Simulation summary

[r2SCAN+rVV10] L12 Ni₃Si(100)/trigonal Te(101̄0) (remark: this method failed a lab check: work of separation): work per unit area to separate the interface into two free surfaces = 3.25 J m⁻²
[r2SCAN+rVV10] tetragonal TaP(101)/fcc Au(111): work per unit area to separate the interface into two free surfaces = 2.51 J m⁻², minimum interfacial distance = 2.35 Å, contact potential difference Φ(TaP) − Φ(Au) = -0.615 eV
[r2SCAN+rVV10] L12 CuAu₃(110)/orthorhombic AlInN₂(100) [wurtzite (11-20)] (remark: this method failed a lab check: work of separation): work per unit area to separate the interface into two free surfaces = 2.18 J m⁻²
[r2SCAN+rVV10] hexagonal CuScO₂(112̄0)/cubic BaSnO₃(100): work per unit area to separate the interface into two free surfaces = 1.56 J m⁻², minimum interfacial distance = 2.08 Å, dipole potential step across the interface = -0.448 eV
[r2SCAN+rVV10] tetragonal InGaAs₂(112) [zincblende (110)]/monoclinic BiScO₃(010): work per unit area to separate the interface into two free surfaces = 0.825 J m⁻², minimum interfacial distance = 1.82 Å, dipole potential step across the interface = 0.541 eV
[r2SCAN+rVV10] zinc-blende AlSb(110)/cubic PbS(100): work per unit area to separate the interface into two free surfaces = 0.694 J m⁻², minimum interfacial distance = 2.32 Å
[r2SCAN+rVV10] Cmcm CaAg(010) on Fm-3m Cu(110), fit 3: work per unit area to separate the interface into two free surfaces = 2.13 J m⁻², minimum interfacial distance = 2.65 Å, contact potential difference Φ(CaAg) − Φ(Cu) = -1.68 eV
[r2SCAN+rVV10] tetragonal BaTiO₃(110)/tetragonal InGaP₂(100) [zincblende (110)]: work per unit area to separate the interface into two free surfaces = 1.18 J m⁻², minimum interfacial distance = 1.97 Å, dipole potential step across the interface = -2.00 eV
[r2SCAN+rVV10] cubic ZrO₂(111)/ilmenite-type CaSnO₃(011̄2): work per unit area to separate the interface into two free surfaces = 1.49 J m⁻², minimum interfacial distance = 2.00 Å, dipole potential step across the interface = 0.74 eV
[r2SCAN+rVV10] L21 Co₂FeAl(100)/tetragonal Bi₂OS₂(001) (remark: this method failed a lab check: work of separation): work per unit area to separate the interface into two free surfaces = 2.53 J m⁻²
[r2SCAN+rVV10] cubic ZnSe(110)/orthorhombic AlGaN₂(100) [wurtzite (11-20)]: work per unit area to separate the interface into two free surfaces = 0.780 J m⁻², minimum interfacial distance = 2.02 Å, dipole potential step across the interface = 0.131 eV
[r2SCAN+rVV10] MAX-phase Zr₂InN(0001)/tetragonal Ba₃SiO₅(110) (remark: this method failed a lab check: work of separation): work per unit area to separate the interface into two free surfaces = 1.68 J m⁻²
[r2SCAN+rVV10] two-layer Nb₃TeCl₇ slab: energy per unit area required to separate the layers = 0.231 J m⁻², tangential stiffness = 13.5 GPa/nm, vdW gap between facing atomic planes = 2.937 Å
[r2SCAN+rVV10] rhombohedral CdCl₂(0001)/monoclinic AlGa₃N₄(010) [wurtzite (11-20)]: work per unit area to separate the interface into two free surfaces = 0.243 J m⁻², minimum interfacial distance = 2.98 Å, dipole potential step across the interface = -0.205 eV
[r2SCAN+rVV10] bilayer MoO3: energy per unit area required to separate the layers = 0.393 J m⁻², tangential stiffness = 76.7 GPa/nm, vdW gap between facing atomic planes = 0.696 Å
[r2SCAN+rVV10] tetragonal Sn(101)/cubic BeS(110) (remark: this method failed a lab check: work of separation): work per unit area to separate the interface into two free surfaces = 0.365 J m⁻²